Simulation summary

crystal; space group; system; functional; remark; result; expt.
Cmc21 Si2N2O(010)/Pnma ScAlO3(110); -; -; r2SCAN+rVV10; -; "work of separation 2.80 J/m²; shortest distance across 1.60 Å; interface dipole 1.03 eV"; -
FeTe; Cmme; -; r2SCAN; -; "largest atomic moment 3.10 μB; magnetisation 0.00 T"; FeTe (P4/nmm): ordered moment = 2.3 μB (for Fe, approximate)
Ca6Cu16N; Im-3m; -; r2SCAN; -; bulk modulus 88 GPa; -
Mn2Ge; P63/mmc; absolute temperature 600 K; r2SCAN; "metallic, and in good metals electrons carry most of the heat; the lattice part leaves out scattering by electrons, so may be too high"; "lattice thermal conductivity (a) 1.9 W/(m K); lattice thermal conductivity (b) 1.9 W/(m K); lattice thermal conductivity (c) 3.2 W/(m K)"; -
CeCoSi; Pnma; -; r2SCAN; the magnetic order is undecided; "largest atomic moment 1.16 μB; magnetisation 0.19 T; size of the spin polarisation at Fermi level 15 %; lead of parallel spins over the best other order 3 meV per magnetic atom"; -
Th3In5; Cmcm; (111) surface, ending in In over In and Th; r2SCAN; -; work function 4.0 eV; -
Sr3Ga8Al3; Immm; -; r2SCAN; -; "mean Bader charge (Sr) 1.30 e; mean Bader charge (Ga) -0.61 e; mean Bader charge (Al) 0.33 e"; -
PaIrS4; Cccm; -; r2SCAN; -; volume 22 Å³ per atom; -
K4As2O7; C2/c; -; r2SCAN; -; hole mass (at 12° from [10−1]) 33 m_e; -
LuInF4; C2/c; -; DD-RSH-CAM; -; calculated band gap 4.7 eV; -
In9GaBi2; P4/mmm; -; r2SCAN; -; states at Fermi level with spin-orbit coupling 0.43 per eV per atom; -
TlAgV2O6; C2/c; electrons; r2SCAN + SOC; The electrons are so heavy that they may hop rather than move in bands, which the calculation assumes; "highest power factor over relaxation time (300 K) 7.9 ×10¹⁰ W/(m K² s); highest power factor over relaxation time (600 K) 9.1 ×10¹⁰ W/(m K² s); highest power factor over relaxation time (900 K) 9.6 ×10¹⁰ W/(m K² s)"; -